Computed values

PET-OMat-S (machine-learned potential) run on triclinic V2AgO6 (P-1) finished: conventional cell volume (Z = 1) = 131.0 Å³
vdW-DF2 run on rhombohedral Y2Sc2InN5 (R3m) finished: cell volume (hexagonal axes, 30 atoms) = 413.3 Å³
HSE06 run on perovskite ytterbium manganite finished: cell volume V (Z = 4) = 221.8 Å³
r2SCAN run on rhombohedral lutetium orthoaluminate (R32) finished: volume of the unit cell (hexagonal axes) = 329.0 Å³, number of formula units Z = 6, volume per atom = 10.97 Å³